DFT results

compound & space group & method & remark & result \\
\hline
Nb2Ir2InSb & I-42d & HSE06 + SOC & - & undoped conductivity σ divided by scattering time τ at 600 K 0.00035 ×10¹⁸ per Ω m s; undoped conductivity σ divided by scattering time τ at 900 K 0.017 ×10¹⁸ per Ω m s \\
CuPtGaO4 & Imma & r2SCAN + SOC & The undoped crystal's own electrons and holes change the coefficient by 10 μV/K or more up to 10¹⁹ per cm³ at 600 K and up to 10²⁰ at 900 K, and the second set's often at heavier doping and lower temperature too. Those values, of which some even have their sign reversed, hang on the gap, and on giving electrons and holes the same relaxation time. r2SCAN usually makes a gap too narrow. HSE06 gives these bands a gap of 1.43 eV; The holes are so heavy that they may hop rather than move in bands, which the calculation assumes & c-axis electrical conductivity per relaxation time σ/τ of the undoped material at 300 K 0.00034 ×10¹⁸ per Ω m s; c-axis electrical conductivity per relaxation time σ/τ of the undoped material at 600 K 0.11 ×10¹⁸ per Ω m s; c-axis electrical conductivity per relaxation time σ/τ of the undoped material at 900 K 0.98 ×10¹⁸ per Ω m s \\
stannite-type Ag2ZnSnS4 & - & HSE06 + SOC & - & ratio of a-axis electrical conductivity to relaxation time at 900 K without doping 0.0018 ×10¹⁸ per Ω m s; c-axis electrical conductivity per relaxation time σ/τ of the undoped material at 900 K 0.0015 ×10¹⁸ per Ω m s \\
MgHfPt2Sb2 & I-42d & r2SCAN + SOC & The undoped crystal's own electrons and holes change the coefficient by 10 μV/K or more up to 10¹⁹ per cm³ at 300 K, up to 10¹⁹ at 600 K and up to 10²⁰ at 900 K, and the second set's often at heavier doping and lower temperature too. Those values hang on the gap, and on giving electrons and holes the same relaxation time. HSE06 gives these bands a gap of 0.07 eV & undoped conductivity σ divided by scattering time τ at 300 K 0.33 ×10¹⁸ per Ω m s; undoped conductivity σ divided by scattering time τ at 600 K 1.1 ×10¹⁸ per Ω m s; undoped conductivity σ divided by scattering time τ at 900 K 2.4 ×10¹⁸ per Ω m s \\
Ge2Sb2Se5 & P-3m1 & r2SCAN + SOC & The undoped crystal's own electrons and holes change the coefficient by 10 μV/K or more up to 10¹⁸ per cm³ at 600 K and up to 10¹⁹ at 900 K, and the second set's often at heavier doping and lower temperature too. Those values hang on the gap, and on giving electrons and holes the same relaxation time. r2SCAN usually makes a gap too narrow. HSE06 gives these bands a gap of 0.38 eV & undoped conductivity σ divided by scattering time τ at 300 K 0.0040 ×10¹⁸ per Ω m s; undoped conductivity σ divided by scattering time τ at 600 K 0.19 ×10¹⁸ per Ω m s; undoped conductivity σ divided by scattering time τ at 900 K 1.0 ×10¹⁸ per Ω m s \\
Mo2Se3S & P3m1 & r2SCAN + SOC & The undoped crystal's own electrons and holes change the coefficient by 10 μV/K or more up to 10¹⁹ per cm³ at 900 K, and the second set's often at heavier doping and lower temperature too. Those values hang on the gap, and on giving electrons and holes the same relaxation time. r2SCAN usually makes a gap too narrow. HSE06 gives these bands a gap of 1.19 eV & ratio of a-axis electrical conductivity to relaxation time at 600 K without doping 0.0028 ×10¹⁸ per Ω m s; ratio of a-axis electrical conductivity to relaxation time at 900 K without doping 0.074 ×10¹⁸ per Ω m s; c-axis electrical conductivity per relaxation time σ/τ of the undoped material at 600 K 0.00067 ×10¹⁸ per Ω m s; c-axis electrical conductivity per relaxation time σ/τ of the undoped material at 900 K 0.020 ×10¹⁸ per Ω m s \\
antiperovskite Ni3InN & - & HSE06 + SOC & - & undoped conductivity σ divided by scattering time τ at 300 K 300 ×10¹⁸ per Ω m s; undoped conductivity σ divided by scattering time τ at 600 K 300 ×10¹⁸ per Ω m s; undoped conductivity σ divided by scattering time τ at 900 K 300 ×10¹⁸ per Ω m s \\
Ru2SbAs3 & Pm & r2SCAN + SOC & The undoped crystal's own electrons and holes change the coefficient by 10 μV/K or more up to 10¹⁹ per cm³ at 600 K and up to 10²⁰ at 900 K, and the second set's often at heavier doping and lower temperature too. Those values hang on the gap, and on giving electrons and holes the same relaxation time. r2SCAN usually makes a gap too narrow. HSE06 gives these bands a gap of 0.64 eV & undoped conductivity σ divided by scattering time τ at 300 K 0.0071 ×10¹⁸ per Ω m s; undoped conductivity σ divided by scattering time τ at 600 K 0.48 ×10¹⁸ per Ω m s; undoped conductivity σ divided by scattering time τ at 900 K 2.6 ×10¹⁸ per Ω m s \\